{"formula": "ZnGaON", "sg": "Pmc21", "xc": "r²SCAN", "dE_g/dP [meV/GPa]": 22.7, "theoretical slope of Eg versus the natural logarithm of volume [eV]": -3.81, "theoretical dE_g^dir/d ln V [eV]": -3.81, "incompressibility K [GPa]": 168}